{"compound": "InNaO2", "space_group": "No. 166", "method": "DFT (r2SCAN)", "volume [Å³/atom]": 12.4}